DFT results

At the PBEsol+DMFT level, the (010) surface of iron gold antimonide FeAuSb₄ in P2₁/c (9.6 Å film) shows an electronic heat capacity coefficient γ of 7.092 mJ/(mol K²).